Computed values

When Y2CoSi3 in Fmmm is calculated with DFT (r2SCAN), the Bader volume averaged over Y sites is 15.2 Å3, the Bader volume averaged over Co sites is 18.0 Å3 and the Bader volume averaged over Si sites is 20.7 Å3. We ran HSE06 with spin–orbit coupling on positive charge carriers (holes) in La2MgO4 in I4/mmm and found that its max. power factor/τ (T = 300 K) is 16 ×10¹⁰ W/(m K² s), its max. power factor/τ (T = 600 K) is 33 ×10¹⁰ W/(m K² s) and its max. power factor/τ (T = 900 K) is 51 ×10¹⁰ W/(m K² s). When Sc4IrPd3 in P4/mmm is calculated with r2SCAN+SOC, the V/N is 17.5 A^3/atom. When FeTaO4 in Cmm2 is calculated with hybrid DFT (HSE06), the computed minimum direct band gap is 3.43 eV and the computed SOC-corrected band gap is 3.38 eV. We ran hybrid DFT (HSE06) on holes in SmOF in R-3m and found that its thermoelectric power at 600 K and a carrier density of 1e+18 cm⁻³ is 770 μV/K, its thermoelectric power at 600 K and a carrier density of 1e+19 cm⁻³ is 572 μV/K, its thermoelectric power at 600 K and a carrier density of 1e+20 cm⁻³ is 373 μV/K and its thermoelectric power at 600 K and a carrier density of 1e+21 cm⁻³ is 176 μV/K. We ran r2SCAN+rVV10 on Ba3PtS2 in Immm and found that its density of states effective mass for electrons is 1.3 m_0, its effective density of states for electrons at T = 300 K is 3.8e+19 cm^-3, its energy separation between the two lowest conduction bands is 0.44 eV, its effective hole mass is 0.73 m_0, its DOS effective mass m*_DOS (holes) is 3.1 m_0 and its effective DOS Nv (T = 300 K) is 1.4e+20 cm^-3. We ran r2SCAN+U on Cr2MoO6 in P4_2/mnm and found that its average linear thermal expansion coefficient at 300 K from r2SCAN+U in the full quasi-harmonic approximation is 4.4 ppm/K and its r²SCAN+U fraction of the positive part of CTE(300 K) compensated by modes with γi < 0 is 0.00 %. We ran DFT (r2SCAN) on ordered Mg0.5Cd0.5O in Cm (remark: signs depend on the cell's orientation) and found that its second harmonic generation (SHG) coefficient d32 is -10.7 pm/V, its second harmonic generation (SHG) coefficient d11 is 8.75 pm/V, its second harmonic generation (SHG) coefficient d13 is -4.07 pm/V, its second harmonic generation (SHG) coefficient d12 is -3.01 pm/V, its second harmonic generation (SHG) coefficient d33 is -2.99 pm/V and its second harmonic generation (SHG) coefficient d31 is 0.57 pm/V. When Sc2Al3 in Fdd2 is calculated with DFT (r2SCAN), the shear modulus μ is 48.6 GPa, the Young modulus is 122 GPa, the Poisson's ratio σ is 0.25, the calculated density is 2.95 g/cm^3, the K is 82.8 GPa and the AU is 0.80. We ran DFT-PBEsol on Mg3Cd4S5Se2 in R3m (at the lattice parameters of Mg3Zn4S5Se2) (remark: without LO-TO splitting) and found that its highest-frequency Γ mode without LO–TO splitting is 456 cm^-1. When positive charge carriers (holes) in CaCdGe in P-62m is calculated with HSE06 with spin–orbit coupling, the max. power factor/τ (T = 300 K) is 2.6 ×10¹⁰ W/(m K² s), the max. power factor/τ (T = 600 K) is 9.0 ×10¹⁰ W/(m K² s) and the max. power factor/τ (T = 900 K) is 19 ×10¹⁰ W/(m K² s). We ran DD-RSH-CAM on the point defect Li_Hg in ordered Hg0.5Cd0.5Te in P-4m2 and found that its ε(+/0) − Ev is 0.01 eV, its Ec − ε(+/0) is 0.95 eV, its ε(0/-) − Ev is 0.02 eV and its Ec − ε(0/-) is 0.94 eV. When CaIr3Ga2 in P6/mmm is calculated with DFT (r2SCAN), the CIELAB lightness L* is 83, the redness (a*) is 3, the colour coordinate b* is 8 and the chroma (C*ab) is 9. We ran DFT (r2SCAN) on La2ThPaN4 in P2/m and found that its V/N is 17.3 A^3/atom. We ran r2SCAN+rVV10 on K2SnI2Cl2 in C2/m and found that its formation energy from the elements is -1.49 eV atom⁻¹. When SrMgAu in P4/nmm is calculated with DFT (r2SCAN), the Sr-4d N(EF) per eV per Sr atom is 0.88 and the Au-5d N(EF) per eV per Au atom is 0.047.